First-principles data

Crystal  Symmetry  Case  Method  Remark  (+/2+) defect level above the top of the valence band [eV]  (+/2+) defect level below the bottom of the conduction band [eV]  (0/+) defect level above the top of the valence band [eV]  (0/+) defect level below the bottom of the conduction band [eV]
CdZnTe2  R3m  interstitial Cd  r²SCAN+rVV10 with HSE06 band edges  further charges may be stable  1.30  0.39  1.31  0.37